Calculated properties

Q: What does PET-MAD corrected by r²SCAN, by classical dynamics at 300 K give for MgSi23 [Pm-3n] (temperature: 1200)?
A: The linear thermal expansion at 300 K in dynamics under a potential corrected by DFT is 5.5 10⁻⁶/K.